First-principles data

Calculations on Al3Cu3Ni2 (P-62m) with r2SCAN meta-GGA yield a nickel 3d density of states at the Fermi energy per eV per nickel atom of 0.41, a copper 3d density of states at the Fermi energy per eV per copper atom of 0.080 and an aluminum 3p density of states at the Fermi energy per eV per aluminum atom of 0.28.

With r2SCAN+rVV10, we obtain for Ag2Ca5N2 (C2/m) a calcium 3d density of states at the Fermi energy per eV per calcium atom of 0.17, a silver 4d density of states at the Fermi energy per eV per silver atom of 0.014 and a nitrogen 2p density of states at the Fermi energy per eV per nitrogen atom of 0.16.

Calculations on NiZrSc3 (C2/m) with r2SCAN meta-GGA yield a scandium 3d density of states at the Fermi energy per eV per scandium atom of 0.91, a zirconium 4d density of states at the Fermi energy per eV per zirconium atom of 1.24 and a nickel 3d density of states at the Fermi energy per eV per nickel atom of 0.51.

With r2SCAN+rVV10, we obtain for RhAc2Cl (R-3m) an actinium 6d density of states at the Fermi energy per eV per actinium atom of 0.26, an actinium 5f density of states at the Fermi energy per eV per actinium atom of 0.035, a rhodium 4d density of states at the Fermi energy per eV per rhodium atom of 0.036 and a chlorine 3p density of states at the Fermi energy per eV per chlorine atom of 0.010.

Calculations on BaPdP2 (Cmcm) with r2SCAN meta-GGA yield a barium 5d density of states at the Fermi energy per eV per barium atom of 0.14, a palladium 4d density of states at the Fermi energy per eV per palladium atom of 0.28 and a phosphorus 3p density of states at the Fermi energy per eV per phosphorus atom of 0.34.

With r2SCAN+rVV10, we obtain for MgSb2 (Immm) an antimony 5s density of states at the Fermi energy per eV per antimony atom of 0.052 and an antimony 5p density of states at the Fermi energy per eV per antimony atom of 0.44.

Calculations on Pd5MgP2 (Immm) with r2SCAN meta-GGA yield a palladium 4d density of states at the Fermi energy per eV per palladium atom of 0.26 and a phosphorus 3p density of states at the Fermi energy per eV per phosphorus atom of 0.49.

Calculations on Mn24Ta5 (I-43m) with r2SCAN meta-GGA yield a tantalum 5d density of states at the Fermi energy per eV per tantalum atom of 0.73 and a manganese 3d density of states at the Fermi energy per eV per manganese atom of 0.57.

With r2SCAN meta-GGA, we obtain for PdSrP2 (Cmcm) a strontium 4d density of states at the Fermi energy per eV per strontium atom of 0.14, a palladium 4d density of states at the Fermi energy per eV per palladium atom of 0.26 and a phosphorus 3p density of states at the Fermi energy per eV per phosphorus atom of 0.33.

Calculations on Cs3As2 (C2/c) with r2SCAN+rVV10 yield an arsenic 4s density of states at the Fermi energy per eV per arsenic atom of 0.001 and an arsenic 4p density of states at the Fermi energy per eV per arsenic atom of 0.98.

With r2SCAN meta-GGA, we obtain for MgIn3 (P4/mmm) an indium 5s density of states at the Fermi energy per eV per indium atom of 0.15 and an indium 5p density of states at the Fermi energy per eV per indium atom of 0.35.

With r2SCAN meta-GGA, we obtain for La3IrAu (Pnma) a lanthanum 5d density of states at the Fermi energy per eV per lanthanum atom of 1.10, a lanthanum 4f density of states at the Fermi energy per eV per lanthanum atom of 0.11, an iridium 5d density of states at the Fermi energy per eV per iridium atom of 0.16 and a gold 5d density of states at the Fermi energy per eV per gold atom of 0.062.

Calculations on AlCaGe (Pnma) with r2SCAN meta-GGA yield a calcium 3d density of states at the Fermi energy per eV per calcium atom of 0.32, an aluminum 3p density of states at the Fermi energy per eV per aluminum atom of 0.23, a germanium 4s density of states at the Fermi energy per eV per germanium atom of 0.053 and a germanium 4p density of states at the Fermi energy per eV per germanium atom of 0.15.

With r2SCAN meta-GGA, we obtain for Ga2Mg4La (P42/mnm) a lanthanum 5d density of states at the Fermi energy per eV per lanthanum atom of 1.21, a lanthanum 4f density of states at the Fermi energy per eV per lanthanum atom of 0.10, a gallium 4s density of states at the Fermi energy per eV per gallium atom of 0.041 and a gallium 4p density of states at the Fermi energy per eV per gallium atom of 0.65.

With r2SCAN meta-GGA, we obtain for Zn3RaCs2F12 (R-3m) a radium 6d density of states at the Fermi energy per eV per radium atom of 0.008, a zinc 3d density of states at the Fermi energy per eV per zinc atom of 0.38 and a fluorine 2p density of states at the Fermi energy per eV per fluorine atom of 0.23.

Calculations on Ni2V8O15 (C2/c) with r2SCAN+U yield a nickel 3d density of states at the Fermi energy per eV per nickel atom of 0.024, a vanadium 3d density of states at the Fermi energy per eV per vanadium atom of 0.32 and an oxygen 2p density of states at the Fermi energy per eV per oxygen atom of 0.046.

Calculations on PdNbTi2 (P4/mmm) with r2SCAN meta-GGA yield a titanium 3d density of states at the Fermi energy per eV per titanium atom of 0.85, a niobium 4d density of states at the Fermi energy per eV per niobium atom of 0.78 and a palladium 4d density of states at the Fermi energy per eV per palladium atom of 0.16.

Calculations on Ga3CuPt2 (R-3c) with r2SCAN meta-GGA yield a platinum 5d density of states at the Fermi energy per eV per platinum atom of 0.16, a copper 3d density of states at the Fermi energy per eV per copper atom of 0.073, a gallium 4s density of states at the Fermi energy per eV per gallium atom of 0.065 and a gallium 4p density of states at the Fermi energy per eV per gallium atom of 0.36.

Calculations on Al5Ni (I4/mcm) with r2SCAN meta-GGA yield a nickel 3d density of states at the Fermi energy per eV per nickel atom of 0.19 and an aluminum 3p density of states at the Fermi energy per eV per aluminum atom of 0.14.

With r2SCAN meta-GGA, we obtain for GaCuLa2 (Pmmn) a lanthanum 5d density of states at the Fermi energy per eV per lanthanum atom of 0.75, a lanthanum 4f density of states at the Fermi energy per eV per lanthanum atom of 0.090, a copper 3d density of states at the Fermi energy per eV per copper atom of 0.094, a gallium 4s density of states at the Fermi energy per eV per gallium atom of 0.044 and a gallium 4p density of states at the Fermi energy per eV per gallium atom of 0.27.

Calculations on Ga5In4Ag (C2) with r2SCAN meta-GGA yield a silver 4d density of states at the Fermi energy per eV per silver atom of 0.064, an indium 5s density of states at the Fermi energy per eV per indium atom of 0.10, an indium 5p density of states at the Fermi energy per eV per indium atom of 0.29, a gallium 4s density of states at the Fermi energy per eV per gallium atom of 0.072 and a gallium 4p density of states at the Fermi energy per eV per gallium atom of 0.33.

Calculations on InRuBaP (P4/nmm) with r2SCAN+rVV10 yield a barium 5d density of states at the Fermi energy per eV per barium atom of 0.30, a ruthenium 4d density of states at the Fermi energy per eV per ruthenium atom of 0.17, an indium 5s density of states at the Fermi energy per eV per indium atom of 0.044, an indium 5p density of states at the Fermi energy per eV per indium atom of 0.38 and a phosphorus 3p density of states at the Fermi energy per eV per phosphorus atom of 0.074.

Calculations on Co5Hf4Mg (P4/mmm) with r2SCAN meta-GGA yield a hafnium 5d density of states at the Fermi energy per eV per hafnium atom of 0.35 and a cobalt 3d density of states at the Fermi energy per eV per cobalt atom of 0.16.

Calculations on Y2TaPt4Ga3 (P-4m2) with r2SCAN meta-GGA yield an yttrium 4d density of states at the Fermi energy per eV per yttrium atom of 0.92, a tantalum 5d density of states at the Fermi energy per eV per tantalum atom of 1.77, a platinum 5d density of states at the Fermi energy per eV per platinum atom of 0.27, a gallium 4s density of states at the Fermi energy per eV per gallium atom of 0.046 and a gallium 4p density of states at the Fermi energy per eV per gallium atom of 0.42.